r2SCAN+rVV10 gives Cs2OsO5 (Fmm2) an energy above hull of 32 meV/atom, a cohesive energy of 4.56 eV/atom, a density of 4.84 g/cm³ and a formation energy with spin-orbit coupling of -1.510 eV/atom.
r2SCAN+rVV10 gives triclinic C₁₀H₈Cl₄CuN₂ (P-1) an energy above hull of 295 meV/atom, a cohesive energy of 4.73 eV/atom and a density of 1.93 g/cm³.
r²SCAN predicts that monoclinic K₃O₉Pu₂Sr (Cm) has an energy above hull of 40 meV/atom, a cohesive energy of 4.95 eV/atom, a density of 5.70 g/cm³ and a formation energy with spin-orbit coupling of -2.594 eV/atom.
r2SCAN+rVV10 gives h-BN an energy above hull of 0.0 meV/atom, a cohesive energy of 6.96 eV/atom and a density of 2.33 g/cm³. When BN (P63/mmc) is measured, the cohesive energy is 6.6 eV per atom (hexagonal) and the density is 2.2 g/cm³ (hexagonal).
r2SCAN+rVV10 gives monoclinic (NH₄)₂Pd(C₂O₄)₂·2H₂O (P2₁/c) an energy above hull of 79 meV/atom, a cohesive energy of 4.41 eV/atom and a density of 2.26 g/cm³.
r²SCAN predicts that monoclinic Ag₄Ba₅Ca (C2/m) has an energy above hull of 48 meV/atom, a cohesive energy of 2.55 eV/atom and a density of 4.58 g/cm³.
r²SCAN gives orthorhombic Al₄BaO₇ (Pmn2₁) an energy above hull of 38 meV/atom, a cohesive energy of 6.31 eV/atom and a density of 3.66 g/cm³.
r2SCAN+U gives monoclinic Ca₂CoO₆W (P2₁/c) an energy above hull of 0.0 meV/atom and a density of 5.97 g/cm³.
r2SCAN+rVV10 predicts that rhombohedral FrI₂Tl (R-3m) has an energy above hull of 53 meV/atom, a density of 5.65 g/cm³ and a formation energy with spin-orbit coupling of -1.132 eV/atom.
r2SCAN+rVV10 predicts that monoclinic Cl₃KLiTl (P2₁/m) has an energy above hull of 47 meV/atom, a cohesive energy of 3.30 eV/atom, a density of 3.39 g/cm³ and a formation energy with spin-orbit coupling of -1.800 eV/atom.
r²SCAN gives rhombohedral HfMgO₃ (R-3) an energy above hull of 56 meV/atom, a cohesive energy of 6.73 eV/atom, a density of 7.27 g/cm³ and a formation energy with spin-orbit coupling of -3.413 eV/atom.
r2SCAN+U gives triclinic Ac₂FeO₈Pu (P-1) an energy above hull of 132 meV/atom, a density of 8.01 g/cm³ and a formation energy with spin-orbit coupling of -2.864 eV/atom.
r²SCAN predicts that triclinic NiNp₃O₁₀ (P-1) has an energy above hull of 0.0 meV/atom, a cohesive energy of 6.03 eV/atom, a density of 7.88 g/cm³ and a formation energy with spin-orbit coupling of -2.777 eV/atom.
r2SCAN+U gives Li3CeBr6 (C2) an energy above hull of 34 meV/atom and a density of 3.81 g/cm³.
r2SCAN+U+rVV10 gives triclinic C₂H₁₈CoN₂O₁₂S₂ (P-1) an energy above hull of 50 meV/atom and a density of 2.09 g/cm³.
r²SCAN gives cubic Cu₃NaSe₄Ti (P-43m) an energy above hull of 0.0 meV/atom, a cohesive energy of 3.86 eV/atom and a density of 4.77 g/cm³.
r2SCAN+rVV10 predicts that C22H18N4O4 (P-1) has an energy above hull of 213 meV/atom, a cohesive energy of 5.21 eV/atom and a density of 1.57 g/cm³.
r2SCAN+rVV10 predicts that triclinic C₅H₉NO₆S (P-1) has an energy above hull of 127 meV/atom, a cohesive energy of 4.54 eV/atom and a density of 1.71 g/cm³.
r2SCAN+U gives K2AgCuF6 (Fm-3m) an energy above hull of 19 meV/atom and a density of 4.13 g/cm³.
r²SCAN predicts that cubic BaH₆IrK (F-43m) has an energy above hull of 0.0 meV/atom, a cohesive energy of 3.32 eV/atom, a density of 4.83 g/cm³ and a formation energy with spin-orbit coupling of -0.649 eV/atom.
r²SCAN gives orthorhombic Cu₂S₃Si (Imm2) an energy above hull of 17 meV/atom, a cohesive energy of 4.09 eV/atom and a density of 3.99 g/cm³. In experiments on Cu2S3Si (tetragonal), the density is 3.63 g/cm³ (300 K, low-temperature allotrope).
r²SCAN predicts that tetragonal BaNa₂Np₂O₇ (I4/mmm) has an energy above hull of 47 meV/atom, a cohesive energy of 5.71 eV/atom, a density of 6.83 g/cm³ and a formation energy with spin-orbit coupling of -3.000 eV/atom.
r2SCAN+rVV10 predicts that tetragonal Cl₁₀ORb₄Ru₂ (I4/mmm) has an energy above hull of 7 meV/atom, a cohesive energy of 3.55 eV/atom and a density of 3.37 g/cm³.
r2SCAN+U+rVV10 predicts that trigonal Cl₆CsMnY (P312) has an energy above hull of 42 meV/atom and a density of 2.71 g/cm³.